Calculated properties

Within r²SCAN+rVV10, orthorhombic sodium magnesium indium bromide NaMgIn2Br5 [Cmc21, #36] is found to have an average Bader volume per Na atom of 9.9 Å^3, an average Bader volume per Mg atom of 6.2 Å^3, an average Bader volume per In atom of 31.0 Å^3 and an average Bader volume per Br atom of 38.7 Å^3. Within r²SCAN+rVV10, monoclinic thallium silver rhenium oxide TlAgRe2O8 [C2/m, #12] is found to have an electron DOS mass mde of 10 mₑ, a NC (300 K) of 8.1e+20 cm^-3, a ΔE to next CB of 0.17 eV, a hole effective mass of 16 mₑ, a hole DOS effective mass of 23 mₑ and an effective density of states at the valence band edge at 300 K of 2.7e+21 cm^-3. Within DFT-r2SCAN, epsilon-VO5P [Cc, #9] is found to have a static dielectric constant ε0 of 12.2. Ga5P4Sb [I-4m2] was studied in HISS, where its calculated minimum direct band gap equals 1.723 eV. NaBi2USe6 [R3] was studied in r²SCAN+rVV10, where its effective density of states at the valence band edge at 300 K equals 1.2e+19 cm^-3, its splitting between the top valence band and the next same-spin band equals 0.12 eV and its separation of the valence-band edges of the two spin channels equals 0.00 eV. Within DFT-HSE06, orthorhombic SnCdCu2Te2Se2 [Fmm2, #42] is found to have a V/N of 27.6 Å3/atom. hexagonal manganese gallium tin carbide Mn4GaSnC2 [P-6m2, #187] was studied in DFT-r2SCAN, where its worst-axis ρ0λ equals 55.6 ×10⁻¹⁶ Ω m². P-type conduction in cubic yttrium rhodium carbide YRh3C [Pm-3m, #221] was studied in r²SCAN with spin–orbit coupling (remark: The undoped crystal's own electrons and holes change the coefficient by 10 μV/K or more up to 10²⁰ per cm³ at 300 K, up to 10²¹ at 600 K and up to 10²¹ at 900 K, and the second set's often at heavier doping and lower temperature too. Those values, of which some even have their sign reversed, hang on the overlap, and on giving electrons and holes the same relaxation time. r2SCAN can close a real gap. HSE06 gives these bands no gap), where its Seebeck coefficient at 300 K and a carrier concentration of 1e+18 cm⁻³ equals -10 uV/K, its Seebeck coefficient at 300 K and a carrier concentration of 1e+19 cm⁻³ equals -10 uV/K, its Seebeck coefficient at 300 K and a carrier concentration of 1e+20 cm⁻³ equals -9 uV/K and its Seebeck coefficient at 300 K and a carrier concentration of 1e+21 cm⁻³ equals 23 uV/K.